Simulation summary

1. Li4AgBr5 (R3m): PBEsol lowest zone-center optical phonon frequency (negative if imaginary) 17.02 cm^-1, direction-averaged optical dielectric constant 3.150, isotropically averaged refractive index n(λ → ∞) 1.775, extraordinary minus ordinary refractive index -0.015